formula, symmetry, method, calculated blueshift of the absorption onset from the bandgap [eV], optical absorption edge at 10 μm⁻¹ (direct transitions only) [eV], 589 nm absorption coefficient due to k-conserving transitions [per μm], maximum theoretical PV efficiency for a 0.5-micrometer-thick absorber (direct absorption only) [%]
Bi3O2(AsO4)2, "P-1, triclinic", r2SCAN shifted to the HSE06 gap, 0.00, 2.59, 0.00, 18.2
Ti3O4, Fmm2, r2SCAN+U shifted to the HSE06 gap, 0.88, 1.73, 76, 10.7